MACE-MPA-0 (machine-learned potential) run on GdGa3B4O12 (R32) finished: unit cell volume (hexagonal axes) = 598.5 Å³, number of atoms in the cell = 60
DFT-PBEsol run on ZrO₂ (Pnma, orthorhombic) finished: unit cell volume = 249.3 Å³, number of atoms in the cell = 12